DFT results

Calculations on the cesium indium oxide CsInO2 (space group R-3m) with r²SCAN+D4 yield a volume of the conventional unit cell (hexagonal axes) of 202.4 Å³ and a number of atoms in the cell of 12. With DFT (r2SCAN), we obtain for Zn2SiSe4 (space group I-42d) a volume of the conventional unit cell (Z = 4) of 652.9 Å³. With PET-OMat-S (machine-learned potential), we obtain for the Cu-Zr-Pd compound Cu4ZrPd3 (space group Im-3m) a volume of the conventional unit cell (16 atoms) of 229.6 Å³. Calculations on Mg4N2S (space group Fd-3m) with r²SCAN+rVV10 yield a volume of the conventional unit cell (56 atoms) of 819.3 Å³. Calculations on the copper uranium iodide CuUI6 (space group C2) with r²SCAN+U+rVV10 yield a volume of the conventional unit cell of 624.8 Å³ and a number of formula units Z of 2. Calculations on D022 TaAl3 with DFT (PBE) yield a volume of the conventional unit cell of 127.2 Å³, a number of atoms in the cell of 8 and a volume per atom of 15.90 Å³. With r²SCANh, we obtain for LiGdF4 (space group I41/a) a volume of the conventional unit cell (24 atoms) of 296.2 Å³ and a volume per atom of 12.34 Å³. With DFT (PBE), we obtain for NbSe2I2 (space group P-1) a volume of the conventional unit cell of 356.3 Å³ and a number of formula units Z of 2.